Calculated properties

Task: estimate the HSE06 result for a (110)-oriented CrCo₂Ge surface (#225) (6.0 Å thick film) (remark: doubtful).
Answer: workfunction 4.4 eV

Q: What does r2SCAN+rVV10 give for In₂CrTe₆ (#15)?
A: The enthalpy of formation is -0.3 eV atom⁻¹.

Task: estimate the r2SCAN result for the (011) surface of MgB2C2 (Pnnm) (ending in C over B, from the bulk band edges).
Answer: surface electron affinity 2.1 eV

Task: estimate the r2SCAN+rVV10 result for Ba₉Nb₂O(CN₂)N₈ (#2).
Answer: enthalpy of formation -1.3 eV atom⁻¹

Task: estimate the HSE06 with spin–orbit coupling result for conduction-band electrons in AgCu₃In₄Te₈ (#1).
Answer: Seebeck coefficient α for a doping density of 1e+18/cm³ at 900 K -346 μV/K, Seebeck coefficient α for a doping density of 1e+19/cm³ at 900 K -189 μV/K and Seebeck coefficient α for a doping density of 1e+20/cm³ at 900 K -128 μV/K

Q: What does r2SCAN give for CaAg₂ZrF₈ (#82)?
A: The enthalpy of formation is -3.1 eV atom⁻¹.

Task: estimate the r2SCAN shifted to the HSE06 gap with spin–orbit coupling result for CsAg2BiCl6 (R3).
Answer: optical absorption edge at 1 μm⁻¹ (direct transitions only) 2.98 eV, computed absorption onset energy minus bandgap 0.03 eV, optical absorption edge at 10 μm⁻¹ (direct transitions only) 3.75 eV, α_dir(589 nm) 0.00 per μm and η_max of an ideal 0.5 μm thick solar cell (direct transitions only) 4.7 %

Q: What does r2SCAN give for Ta₂Nb₅V (#139)?
A: The volume dependence of the magnetic moment, ∂ln m/∂ln V is 4.17 and the hydrostatic bulk modulus is 169 GPa.

Q: What does r2SCAN+rVV10 give for Ba2MgAu3Sb4 (P-4m2)?
A: The average volume per atom is 27 Å^3/atom.

Task: estimate the r2SCAN result for Sc₆Ga₂Al (#71).
Answer: Fermi-level density of states 0.52 per eV per atom

Task: estimate the HSE06 result for B on C's site next to O on C's site in 4H-SiC (P63mc).
Answer: binding energy Eb for p-type limit, EF = Ev (positive if bound) 0.40 eV, binding energy Eb for EF = Ev + Eg/2 (positive if bound) 1.09 eV, binding energy Eb for n-type limit, EF = Ec (positive if bound) 0.45 eV and binding energy Eb for neutral pair from neutral constituents (positive if bound) 2.47 eV

Task: estimate the r2SCAN+rVV10 result for a (001)-oriented Ag₂Sn₃Se₄ surface (#12) (Ag-terminated, with Se beneath, from the bulk band edges).
Answer: E_vac − E_VBM 5.1 eV

Task: estimate the HSE06 result for Cs₃AlGe₂O₇ (#15).
Answer: ion-clamped dielectric constant 2.64, n 1.62, birefringence magnitude 0.023, reflectance in the transparent region below the gap 0.057 and αel 21.6 Å³ per formula unit

Task: estimate the HSE06 result for a (0001)-oriented MgRh₂SnO₆ surface (#146) (Sn-terminated, with 3 O beneath, from the bulk band edges).
Answer: E_vac − E_VBM 5.0 eV

Task: estimate the r2SCAN+U result for CoMnCr₂O₆ (#146).
Answer: DOS effective mass md* of the conduction band 13 m_0, conduction-band effective DOS at 300 K 1.2e+21 per cm³, ΔE to next CB (same spin) 0.10 eV, absolute energy difference between the majority- and minority-spin conduction band edges 0.86 eV, hole eff. mass 5.5 m_0 and valence band DOS mass 8.9 m_0

Q: What does r2SCAN with HSE06 band edges give for a Si_N center in La(CN₂)Cl (#11) (2e site (0.57, 0.25, 0.84), in equilibrium with the decomposition products of the host)?
A: The formation energy E_f of the defect with charge +3 for a Fermi level at the top of the valence band is 0.05 eV, the formation energy E_f of the defect with charge +2 for a Fermi level at the top of the valence band is 2.58 eV, the formation energy E_f of the defect with charge 0 for a Fermi level at the top of the valence band is 7.13 eV and the formation energy E_f of the defect with charge -1 for a Fermi level at the top of the valence band is 9.73 eV.

Q: What does r2SCAN give for the C₄₉-TiSi₂/Si(110) interface, with interfacial Sn?
A: The specific interfacial energy is 1.32 J/m2.

Q: What does r2SCAN+rVV10 give for C₁₈H₁₂Br₅Fe₂N₆S₆ (#146)?
A: The Fe 3d electron count per atom (filled states) is 6.3, the Fe 3d-band center vs. VBM (occupied states) is -2.76 eV, the C 2p electron count per atom (filled states) is 2.7, the C 2p-band center vs. VBM (occupied states) is -6.18 eV, the N 2p electron count per atom (filled states) is 3.5 and the N 2p-band center vs. VBM (occupied states) is -5.95 eV.

Q: What does r2SCAN+rVV10 shifted to the HSE06 gap give for NaSrInBr₄ (#74)?
A: The refractive index na at 589 nm is 1.93, the refractive index for 589 nm light polarised parallel to the b-axis is 1.97 and the refractive index for 589 nm light polarised parallel to the c-axis is 1.93.

Q: What does PET-OMat-S (machine-learned potential) give for L12 Mn₃Ge?
A: The frequency of the lowest Γ-point optical mode (negative values denote imaginary frequencies) is 200.1 cm⁻¹.

Task: estimate the MACE-MPA-0+D3(BJ) (machine-learned potential) result for Ga₃NP₂ (#44) ((001) in-plane biaxial strain of +1.6%).
Answer: average volume per atom 17 Å^3/atom

Q: What does r2SCAN give for Y₃Ru (#62)?
A: The lightness (L*) is 78, the redness (a*) is -1, the b* coordinate in CIELAB colour space is -1 and the chroma (C*ab) is 2.

Task: estimate the r2SCAN result for NiIr₂Zn₅ (#139).
Answer: net magnetic moment μ 0.0 Bohr magnetons per atom

Q: What does PBEsol give for Rb₂NaInF₆ (#87) ((110) in-plane biaxial strain of +3.6%)?
A: The frequency of the lowest Γ-point optical mode (negative values denote imaginary frequencies) is 30.78 cm⁻¹, the average high-frequency dielectric constant is 2.151 and the polarization-averaged long-wavelength refractive index is 1.467.

Q: What does r2SCAN+rVV10 give for C11H10Cl2CuIN2S2 (P-1)?
A: The stiffness coefficient c45 is 1.8 GPa, the stiffness coefficient c46 is -3.7 GPa and the stiffness coefficient c56 is -0.4 GPa.

Q: What does r2SCAN+rVV10 and r2SCAN give for AgZnInSe₃ (#8) (remark: signs depend on the cell's orientation)?
A: The piezoelectric polarisation per unit strain, e31 is -0.07 C/m2, the piezoelectric polarisation per unit strain, e32 is 0.11 C/m2, the piezoelectric polarisation per unit strain, e33 is -0.10 C/m2 and the piezoelectric polarisation per unit strain, e35 is -0.11 C/m2.

Q: What does HLE17 give for Ti₃PtS₈ (#166)?
A: The computed VBM–CBM gap is 0.3 eV.

Q: What does PET-MAD-S 1.6 (machine-learned potential) give for V₁₀MnCuSi₄ (#121) (pressure: 20 GPa)?
A: The average volume per atom is 11 Å^3/atom.

Q: What does r2SCAN give for YMn₂Si₂C (#123)?
A: The volume-normalized absorption cross section of a small nanosphere in water (400–700 nm) is 16 μm²/μm³ and the volume-normalized absorption cross section of a small nanosphere in water (700–1350 nm) is 5.9 μm²/μm³.

Task: estimate the r2SCAN+rVV10 with HSE06 band edges result for 1L antimonene on a Ru(0001) electrode (remark: this method failed a lab check: a barrier's change between two contacts, against spectra).
Answer: barrier height ΦBn 0.895 eV and barrier height ΦBp 0.575 eV

Q: What does the study of doping limits (r2SCAN+rVV10, against HSE06's band edges) give for K₂ZnGeTe₄ (#121)?
A: The depth of the n-type pinning level below the bottom of the conduction band is -0.26 eV and the E_pin(p-type) − E_VBM is 0.19 eV.

Q: What does r2SCAN give for CdSeO₄·H₂O (#14)?
A: The mass-specific isochoric heat capacity at 298 K is 0.520 kJ/(kg K).